{"formula": "P4S3Cl2", "sg": "P21/m", "xc": "r2SCAN+D4", "conventional cell volume (Z = 2) [Å³]": 486.2, "volume per atom [Å³]": 27.01}
{"formula": "CaNiSi2", "sg": "P63/mmc", "xc": "r2SCAN+rVV10", "conventional cell volume [Å³]": 136.4, "number of formula units Z": 2}
{"formula": "CaNiSc2", "sg": "Pmc2_1, no. 26", "xc": "r2SCAN", "conventional cell volume [Å³]": 1594, "number of formula units Z": 16}
{"formula": "CdHg3S3Te", "sg": "Pmm2, no. 25", "xc": "PBEsol", "conventional cell volume (8 atoms) [Å³]": 176.9}
{"formula": "Cd2CsCu2KS4", "sg": "Cmm2, no. 35", "xc": "LDA+U", "conventional cell volume [Å³]": 469.4, "number of formula units Z": 2, "volume per atom [Å³]": 23.47}
{"formula": "As4Se3O4", "sg": "Amm2", "xc": "SevenNet-l3i5 (machine-learned potential)", "remark": "doubtful: it relaxed to a cell whose proportions differ from the given one's by over 8%", "conventional cell volume [Å³]": 374.3, "number of formula units Z": 2}
{"formula": "Al3GaP4", "sg": "P-43m, no. 215", "xc": "PET-MAD-S 1.6 (machine-learned potential)", "conventional cell volume [Å³]": 163.7, "number of atoms in the cell": 8}
{"formula": "AlBi3Cu3In", "sg": "P1, no. 1", "xc": "r2SCAN+rVV10", "conventional cell volume [Å³]": 1798, "number of formula units Z": 10}
{"formula": "CSi4Sn3", "sg": "Pm, no. 6", "xc": "GFN1-xTB (tight binding)", "conventional cell volume (8 atoms) [Å³]": 169.5}
{"formula": "gold", "sg": "Fm-3m, no. 225", "xc": "HISS", "conventional cell volume [Å³]": 70.05, "number of atoms in the cell": 4}
{"formula": "O40SnSr15W8", "sg": "P1, no. 1", "xc": "r2SCANh", "conventional cell volume (Z = 1) [Å³]": 888.3}
{"formula": "Bi3CuHf5", "sg": "P6_3/mcm, no. 193", "xc": "r2SCAN", "conventional cell volume [Å³]": 381.2, "number of formula units Z": 2}
{"formula": "Be71Cd", "sg": "P-62m", "xc": "r2SCAN", "conventional cell volume [Å³]": 585.4, "number of formula units Z": 1, "volume per atom [Å³]": 8.130}
{"formula": "Nb2Cu3Al", "sg": "P63/mmc", "xc": "MACE-MPA-0 (machine-learned potential)", "conventional cell volume (12 atoms) [Å³]": 171.6, "volume per atom [Å³]": 14.30}
{"formula": "F4MnNi", "sg": "P-42_1m, no. 113", "xc": "HSE06", "conventional cell volume [Å³]": 146.5, "number of formula units Z": 2, "volume per atom [Å³]": 12.21}
{"formula": "La2Au12Si7", "sg": "P-3", "xc": "r2SCAN", "conventional cell volume (Z = 1) [Å³]": 388.5}
{"formula": "anatase (titanium dioxide)", "xc": "PBE+U", "conventional cell volume [Å³]": 141.3, "number of atoms in the cell": 12}
{"formula": "MgCd3Te4", "sg": "Pc", "xc": "r2SCAN", "conventional cell volume [Å³]": 557.7, "number of formula units Z": 2}
{"formula": "In3LaLu2", "sg": "P4/mmm, no. 123", "xc": "PBEsol", "conventional cell volume (6 atoms) [Å³]": 154.2}
{"formula": "Sn5Ge4Si", "sg": "Cm", "xc": "optB88-vdW", "conventional cell volume [Å³]": 601.7, "number of atoms in the cell": 20}
{"formula": "Fe4Hf5Zn", "sg": "P4/mmm, no. 123", "xc": "PET-OMat-S (machine-learned potential)", "conventional cell volume (10 atoms) [Å³]": 159.3, "volume per atom [Å³]": 15.93}
{"formula": "Hg2NaSr", "sg": "Fm-3m, no. 225", "xc": "PBEsol", "conventional cell volume [Å³]": 443.5, "number of atoms in the cell": 16, "volume per atom [Å³]": 27.72}
{"formula": "GaHfNi4", "sg": "Cmmm, no. 65", "xc": "HSEsol", "conventional cell volume (12 atoms) [Å³]": 150.5}
{"formula": "α-Sn", "sg": "Fd-3m", "xc": "r2SCAN", "conventional cell volume [Å³]": 282.9, "number of atoms in the cell": 8}
{"formula": "AgAuLa2Sn4", "sg": "Amm2, no. 38", "xc": "r2SCAN", "conventional cell volume [Å³]": 414.1, "number of atoms in the cell": 16}
{"formula": "GaO2Sc", "sg": "P-1, no. 2", "xc": "r2SCAN", "conventional cell volume [Å³]": 926.6, "number of formula units Z": 18}
{"formula": "Bi2I2STe", "sg": "Pm, no. 6", "xc": "PET-OMat-S+D3(BJ) (machine-learned potential)", "conventional cell volume (6 atoms) [Å³]": 212.4, "volume per atom [Å³]": 35.41}
{"formula": "Br3ClCsCu2Tl", "sg": "P1, no. 1", "xc": "LDA", "conventional cell volume [Å³]": 240.5, "number of formula units Z": 1}
{"formula": "ruthenium diselenide", "sg": "Pnnm, no. 58", "xc": "r2SCAN", "conventional cell volume (6 atoms) [Å³]": 110.4}
{"formula": "Ag2RhSc", "sg": "I4/mmm, no. 139", "xc": "PET-OMat-S (machine-learned potential)", "conventional cell volume (8 atoms) [Å³]": 136.7}
{"formula": "Sn4Ge2SeTe5", "sg": "P3m1", "xc": "B1WC", "conventional cell volume (Z = 1) [Å³]": 344.4}
{"formula": "N5Ta4W", "sg": "P-6m2, no. 187", "xc": "r2SCAN", "conventional cell volume [Å³]": 106.5, "number of formula units Z": 1}